Calculated properties

NaLaRu2O8 (P1)
functional: r²SCAN
mean Bader charge (Na): 0.90 e
mean Bader charge (La): 2.26 e
mean Bader charge (Ru): 2.19 e
mean Bader charge (O): -0.94 e

PrCo4B (P6/mmm)
functional: r²SCAN
nearest neighbours (Co–B): 2.07 Å
nearest neighbours (Co–Co): 2.45 Å
nearest neighbours (Pr–Co): 2.94 Å

ramsayite (Na$_2$Ti$_2$Si$_2$O$_9$)
functional: r²SCAN
density: 3.45 g/cm³
energy above competing phases: -26 meV/atom
cohesive energy: 6.10 eV/atom
experiment: density 3.44 g/cm³ (lorenzenite, single crystal, natural crystal, possible trace La, Ce, Nd, single-crystal X-ray diffraction)

monoclinic GdO$_2$(001) slab (C2/m), outermost layer O, subsurface Gd, from the bulk band edges
functional: HSE06
surface electron affinity: 1.0 eV